Simulation summary

Q: What does r2SCAN+rVV10 give for a self-trapped electron in AgCuAl2Te4 [I-42m, #121] (remark: no self-trapped carrier was found)?
A: The polaron self-trapping energy is 0.00 eV.

Q: What does DFT-r2SCAN give for Rh5Ir [Cmmm, #65]?
A: The reflectance at 450 nm is 77 %, the reflectance at 550 nm is 82 %, the reflectance at 633 nm is 82 % and the reflectance at 650 nm is 82 %.

Task: estimate the DFT-r2SCAN result for Sr2SnO4 [Pbam, #55] (at a temperature of 300 K).
Answer: intragrain lattice thermal conductivity along a for a grain size of 100 nm 4.2 W/m-K, κL ∥ b (within one 100 nm grain) 4.7 W/m-K and lattice thermal conductivity along the c axis within a single 100 nm grain 7.5 W/m-K

Q: What does r2SCAN+U give for Zn2CoTeO6 [C2/c] (at 600 K)?
A: The 50% thermal conductivity accumulation frequency at 100 nm grain size is 66 1/cm and the 90% thermal conductivity accumulation frequency at 100 nm grain size is 156 1/cm.

Q: What does DFT-r2SCAN give for anticotunnite Li2S (at a temperature of 300 K)?
A: The median mean free path of heat-carrying phonons is 5.0 nm, the median vg (heat carriers) is 3.8 km/s and the thermal-conductivity-weighted median phonon lifetime is 1.3 ps.

Q: What does DFT-r2SCAN give for CrTh2N3 [Immm, #71]?
A: The single-crystal elastic constant C11 is 305 GPa, the single-crystal elastic constant C12 is 95.7 GPa, the single-crystal elastic constant C13 is 124 GPa, the single-crystal elastic constant C22 is 405 GPa, the single-crystal elastic constant C23 is 127 GPa and the single-crystal elastic constant C33 is 401 GPa.

Task: estimate the DFT-r2SCAN result for Cu2HgSnTeS3 [Cm, #8].
Answer: bulk modulus K 63 GPa

Task: estimate the r2SCAN+rVV10 with HSE06 band edges result for the NiTe2/monolayer ZrNCl junction (remark: this method failed a lab check: a barrier's change between two contacts, against spectra).
Answer: electron Schottky barrier 0.258 eV and hole Schottky barrier 2.62 eV

Task: estimate the DFT-r2SCAN result for CaAuAl [P-62m].
Answer: minimum gold–aluminum bond distance d_min 2.72 Å and minimum calcium–gold bond distance d_min 3.00 Å

Q: What does DFT-PBEsol give for MoS3 [Pbcn, #60] (remark: without LO-TO splitting)?
A: The top zone-centre optical mode is 549 1/cm.

Q: What does r2SCAN+rVV10 give for VO2F·H2O [P1, #1]?
A: The bulk modulus K is 34 GPa.

Task: estimate the DFT-r2SCAN result for Ti2TaNbCu2Al10 [I4/mmm, #139].
Answer: density of electronic states g(E) within roughly 0.4 eV on either side of the Fermi level 0.618 states/eV per atom, Hill shear modulus 76.95 GPa, Young's modulus (Voigt–Reuss–Hill average) 190.5 GPa, C11 301.7 GPa, C12 27.24 GPa and C13 60.04 GPa